- In(NO3)3 (space group Cc), self-trapped hole: r²SCAN self-trapping energy E_ST 1.37 eV, height of the level above the top of the valence band 3.27 eV, structural distortion energy ΔE_dist 1.90 eV
- Sc3Ga5O12 (space group Ia-3d), self-trapped hole: r²SCAN self-trapping energy E_ST 0.66 eV, height of the level above the top of the valence band 2.39 eV, structural distortion energy ΔE_dist 1.73 eV